HfVF₆ (C2/m, #12) / r²SCAN+U / energy offset ΔE to the next same-spin valence band 0.00 eV
PaZrMoO₆ (P3̄1c, #163) / r²SCAN+U / energy offset ΔE to the next same-spin valence band 0.11 eV
K3Fe2Cl9 (P-3m1) / r²SCAN+U+rVV10 / energy offset ΔE to the next same-spin valence band 0.00 eV
PbMnTeO₆ (P312, #149) / r²SCAN+U / energy offset ΔE to the next same-spin valence band 0.37 eV
NaGdPo₂ (R3̄m, #166) / r²SCAN+rVV10 / energy offset ΔE to the next same-spin valence band 0.00 eV
EuI₂ (P2₁/c, #14) / r²SCAN+rVV10 / energy offset ΔE to the next same-spin valence band 0.00 eV / absolute energy difference between the majority- and minority-spin VBMs 2.35 eV
ordered RbGdTe₁.₅S₀.₅ (P3m1, #156) / r²SCAN+rVV10 / energy offset ΔE to the next same-spin valence band 0.00 eV
Sr2Ti2SbAsOF2 (I4mm) / r2SCAN / energy offset ΔE to the next same-spin valence band 0.05 eV